crystal, space group, system, functional, remark, result
MnTaTi2(110) surface, "P4/mmm, no. 123", film thickness 8.4 Å, DFT (r2SCAN), -, density of states within about 0.2 eV of the Fermi level 0.926 states/eV per atom
CrCs2Cu2Te4, "C2/m, no. 12", -, r²SCAN+rVV10, -, "electrons per atom (filled shells, Te 5s) 1.8; band centre from the Fermi level (filled shells, Te 5s) -11.03 eV; electrons per atom (filled shells, Te 5p) 4.8; band centre from the Fermi level (filled shells, Te 5p) -2.47 eV"
SrPt2Sb2, P4/nmm, "(001) surface, ending in half a plane of Sr over Pt", DFT (r2SCAN), -, work function 2.49 eV
double perovskite CdO6Sr2W(001) surface, "P21/c, no. 14", "terminated by a half-occupied layer of Sr, with O beneath, from the bulk band edges", hybrid DFT (HSE06), -, surface electron affinity 0.22 eV
Pt5Ti, "Cmmm, no. 65", -, SevenNet-l3i5 (machine-learned potential), without LO-TO splitting, highest zone-center phonon 205 cm⁻¹
BaBiO6P, "P312, no. 149", -, hybrid DFT (HSE06), doubtful, hole mass (harmonic mean over directions) 5.604 m_e
Co2Cr3N, "P4132, no. 213", -, DFT (r2SCAN), -, plasma frequency 1.28 eV; rms Fermi velocity 1.18 ×10⁵ m/s; resistivity times mean free path 39.1 ×10⁻¹⁶ Ω m²; spin polarisation of current 51 %
tetragonal FePt(001) grown on monoclinic Ga2O3(100), -, -, r²SCAN+rVV10, -, shortest distance across 2.03 Å; interface dipole 0.62 eV
AgAuLa2Rh, "P21/m, no. 11", -, DFT (r2SCAN), -, unscreened plasma energy of free electrons 2.95 eV; least unscreened plasma energy over polarisations 2.67 eV; lowest plasmon 11.00 eV; plasmonic quality −ε1/ε2 at 633 nm 0.02; sunlight absorbed by an opaque piece 44 %; daylight through a 10 nm film 29 %
CaLaGa3OS6, P21, -, DFT (r2SCAN), -, mean Bader basin volume (Ca) 14.2 Å³; mean Bader basin volume (La) 21.1 Å³; mean Bader basin volume (Ga) 12.0 Å³; mean Bader basin volume (O) 15.3 Å³; mean Bader basin volume (S) 29.4 Å³
AsBa3Br3, "Pm-3m, no. 221", in the Sr3AsBr3 lattice, r²SCAN+D3(BJ), doubtful, mean electronic relative permittivity 5.831; long-wavelength refractive index (mean over directions) 2.415
CaIr4La5, "C2/m, no. 12", -, DFT (r2SCAN), -, field gradient Vzz (Ca) 3.29 ×10²¹ V/m²; field gradient's asymmetry (Ca) 0.14; quadrupole coupling size (Ca) 3.25 MHz; highest NQR line (Ca) 0.695 MHz
C9H6Br3N, "P-1, no. 2", -, hybrid DFT (HSE06), -, calculated band gap 3.81 eV
Cs2NaCrF6, R-3m, -, r²SCAN+U, -, bulk modulus 40 GPa
CdGe2Na2S6, "Cc, no. 9", -, r²SCAN + SOC, -, valence spin splitting 0.00 meV; conduction spin splitting 0.00 meV
Cl2H5N, "Imm2, no. 44", -, r²SCAN+D3(BJ), -, volume 13.4 Å³ per atom